Simulation summary

Compound	Space group	Theory	Result
SrScO(BO3)	Pnma, #62	DFT-r2SCAN	distance to the convex hull 31 meV atom⁻¹; cohesion energy 6.65 eV per atom; density 3.93 g/cc
KAgS2O7	P-1, #2	r²SCAN shifted to the HSE06 gap	long-wavelength limit of the optical refractive index n∞ 1.62; ε∞ 2.62; refractive index at 589 nm 1.63; static electronic birefringence 0.021; birefringence (λ = 589 nm) 0.022; Abbe no. 69